First-principles data

At the r2SCAN level, Sc3CuAl (space group Cmcm) shows an E_hull of 74 meV/atom, a cohesive energy per atom of 4.17 eV atom⁻¹, a DOS at the Fermi level of 0.68 per eV per atom, a band-structure Sommerfeld coefficient γ_band of 8.00 mJ/(mol K²) and a ρ of 3.78 g/cm3.
According to r2SCAN, orthorhombic Ni5Cu7 (space group Cmmm) has an E_hull of 40 meV/atom, a cohesive energy per atom of 4.17 eV atom⁻¹, a DOS at the Fermi level of 0.67 per eV per atom, a band-structure Sommerfeld coefficient γ_band of 18.8 mJ/(mol K²) and a ρ of 9.30 g/cm3.
According to r2SCAN, orthorhombic Ti3GeC (space group Cmcm) has an E_hull of 0.0 meV/atom, a cohesive energy per atom of 5.97 eV atom⁻¹, a DOS at the Fermi level of 0.61 per eV per atom, a band-structure Sommerfeld coefficient γ_band of 7.15 mJ/(mol K²) and a ρ of 5.47 g/cm3.
At the r2SCAN level, tetragonal La5Mg4Ga4 (space group I4/m) shows an E_hull of 49 meV/atom, a cohesive energy per atom of 3.37 eV atom⁻¹, a DOS at the Fermi level of 0.63 per eV per atom, a band-structure Sommerfeld coefficient γ_band of 19.2 mJ/(mol K²) and a ρ of 5.13 g/cm3.
According to r2SCAN, orthorhombic CaIrGa4 (space group Cmcm) has an E_hull of 76 meV/atom, a cohesive energy per atom of 3.95 eV atom⁻¹, a DOS at the Fermi level of 0.36 per eV per atom, a band-structure Sommerfeld coefficient γ_band of 5.04 mJ/(mol K²), a ρ of 7.74 g/cm3 and a ΔHf (incl. SOC) of -0.515 eV atom⁻¹.
At the r2SCAN level, tetragonal Ta4GaAl (space group P4/mcc) shows an E_hull of 46 meV/atom, a cohesive energy per atom of 6.63 eV atom⁻¹, a DOS at the Fermi level of 0.53 per eV per atom, a band-structure Sommerfeld coefficient γ_band of 7.56 mJ/(mol K²), a ρ of 13.42 g/cm3 and a ΔHf (incl. SOC) of -0.268 eV atom⁻¹.
According to r2SCAN, tetragonal Y5NiRu4 (space group P4/mmm) has an E_hull of 18 meV/atom, a cohesive energy per atom of 5.36 eV atom⁻¹, a DOS at the Fermi level of 0.47 per eV per atom, a band-structure Sommerfeld coefficient γ_band of 11.0 mJ/(mol K²) and a ρ of 7.75 g/cm3.
According to r2SCAN, orthorhombic Sc3PtC (space group Imma) has an E_hull of 7 meV/atom, a cohesive energy per atom of 5.96 eV atom⁻¹, a DOS at the Fermi level of 0.92 per eV per atom, a band-structure Sommerfeld coefficient γ_band of 10.85 mJ/(mol K²), a ρ of 6.52 g/cm3 and a ΔHf (incl. SOC) of -0.888 eV atom⁻¹.
According to r2SCAN, Ca2NiPdZn (space group Imm2) has an E_hull of 6 meV/atom, a cohesive energy per atom of 3.33 eV atom⁻¹, a DOS at the Fermi level of 0.45 per eV per atom, a band-structure Sommerfeld coefficient γ_band of 5.30 mJ/(mol K²) and a ρ of 5.14 g/cm3.
At the r2SCAN level, orthorhombic CrRh3Zn2 (space group Cmmm) shows an E_hull of 0.0 meV/atom, a cohesive energy per atom of 4.17 eV atom⁻¹, a DOS at the Fermi level of 0.32 per eV per atom, a band-structure Sommerfeld coefficient γ_band of 4.56 mJ/(mol K²) and a ρ of 10.2 g/cm3.
At the r2SCAN level, YFe11Si (space group C2/m) shows an E_hull of 63 meV/atom, a cohesive energy per atom of 4.70 eV atom⁻¹, a DOS at the Fermi level of 0.66 per eV per atom, a band-structure Sommerfeld coefficient γ_band of 20.2 mJ/(mol K²) and a ρ of 7.13 g/cm3.
According to r²SCAN+rVV10, Cs3U3NpS8 (space group R-3m) has an E_hull of 0.0 meV/atom, a cohesive energy per atom of 5.16 eV atom⁻¹, a DOS at the Fermi level of 0.25 per eV per atom, a band-structure Sommerfeld coefficient γ_band of 8.7 mJ/(mol K²), a ρ of 5.62 g/cm3 and a ΔHf (incl. SOC) of -1.813 eV atom⁻¹.